Computed values

According to DFT (PBEsol), monoclinic PtPd₆Au₂ intermetallic (space group C2/m) has a unit cell volume (Z = 2) of 271.8 Å³.
At the DFT (PBEsol) level, monoclinic ordered Mg₀.₂₅Zn₀.₂₅Cd₀.₅Te₀.₂₅Se₀.₇₅ (space group Cm) shows a volume of the conventional unit cell (16 atoms) of 441.7 Å³.